Simulation summary

Q: What does HSE06 give for Mg on In's site in In2AsP in I-42d?
A: The acceptor ionization energy (0/1-) is 0.03 eV and the (0/1-) thermodynamic transition level below the conduction band edge is 0.88 eV.

Task: estimate the r2SCAN result for bonattite (CuSO4·3H2O).
Answer: compression modulus 45 GPa

Task: estimate the r2SCAN+U result for CsFePO4·6H2O in Imm2.
Answer: Curie-Weiss temperature θCW -0.36 K

Q: What does PBEsol give for FeIr2Zn in R-3m (spins up-up-down-down)?
A: The ⟨dNN⟩ is 2.589 Å.